Simulation summary

compound & symmetry & method & result \\
\hline
Ta3N4 & I4/mmm & r²SCAN+rVV10 & cell volume (14 atoms) 155.1 Å³ \\
Bi₄As₂S₃ & P3̄m1, No. 164 & HSE06+D3 & unit-cell volume 224.8 Å³; number of atoms in the cell 9 \\
Sr2MgCrN4 & Pmmn & r2SCAN & cell volume V (16 atoms) 240.0 Å³ \\
MgCd₃S₃Se & Pm, No. 6 & PET-MAD-S 1.6 (machine-learned potential) & unit-cell volume 203.9 Å³; number of atoms in the cell 8; volume per atom 25.48 Å³ \\
hafnium germanate & Pmn2₁, No. 31 & PBEsol & cell volume V (12 atoms) 212.6 Å³; volume per atom 17.71 Å³ \\
B₂NP & P3m1, No. 156 & HSE06 & cell volume V (4 atoms) 34.64 Å³ \\
In₄GaN₄Sb & R3m, No. 160 & r²SCAN+D3(BJ) & unit cell volume (hexagonal axes) 530.9 Å³; number of formula units Z 3 \\
LaNiB₂ & P4₁, No. 76 & PBE & unit-cell volume 244.5 Å³; number of atoms in the cell 16 \\
L12 LaPd₃ & - & r²SCAN+D4 & unit-cell volume (4 atoms) 73.48 Å³ \\
TaTiSi & P6̄2m, No. 189 & BLYP & volume of the unit cell 147.8 Å³; number of formula units Z 3 \\
Pd₂CuIn & P4/mmm, No. 123 & PBEsol & unit cell volume 59.80 Å³; number of formula units Z 1; volume per atom 14.95 Å³ \\
indium & Fm3̄m, No. 225 & PET-OMat-S (machine-learned potential) & conventional cell volume (4 atoms) 110.1 Å³ \\
CaMgIr & Pnma & r2SCAN & cell volume 248.4 Å³; number of formula units Z 4 \\
CuAl & P2/m, No. 10 & N12 & unit cell volume 79.45 Å³; number of formula units Z 3; volume per atom 13.24 Å³ \\
KBe₄As₃ & P4/mmm, No. 123 & optPBE-vdW & volume of the unit cell (Z = 1) 142.0 Å³ \\
Zn₂Si & Fm3̄m, No. 225 & PBEsol & conventional cell volume (12 atoms) 196.7 Å³ \\